crystal & symmetry & system & theory & surface ionization potential (IP) [eV] \\
\hline
Gd$_{2}$Zn(SO$_{4}$)$_{2}$(TeO$_{3}$)$_{2}$(011) surface & No. 2 & O-terminated, with a half-occupied layer of S$_{2}$O$_{2}$, O, O and Gd beneath, from the bulk band edges & HSE06 hybrid DFT & 10.47 \\